HSE run on Pb2BaCs2S4 (C2/m) finished: calculated least direct gap = 1.98 eV, calculated band gap with spin-orbit coupling = 1.80 eV, calculated least direct gap with spin-orbit coupling = 1.85 eV
r²SCAN run on SrPtO3 (Pnma) finished: calculated least direct gap = 0.71 eV, calculated band gap with spin-orbit coupling = 0.61 eV
r2SCAN+U run on LiCr(CO3)2 (R-3) finished: calculated least direct gap = 3.45 eV
HSE run on BaTi2(P2O7)2 (C2/c) finished: calculated least direct gap = 2.98 eV
HSE run on Cd2PdO4 (Pbam) finished: calculated least direct gap = 2.11 eV, calculated band gap with spin-orbit coupling = 2.02 eV
HSE run on K2Pu3O14Se2 (P-1) finished: calculated least direct gap = 2.74 eV
HSE run on KAsIF3 (P-1) finished: calculated least direct gap = 4.60 eV, calculated band gap with spin-orbit coupling = 4.32 eV, calculated least direct gap with spin-orbit coupling = 4.34 eV
r²SCAN run on ZnBaO2 (Pnma) finished: calculated least direct gap = 2.97 eV